PET-MAD-S 1.6 (machine-learned potential) predicts that B3Al4As6Sb (Imm2) has a cell volume V (Z = 2) of 544.5 Å³ and a volume per atom of 19.45 Å³.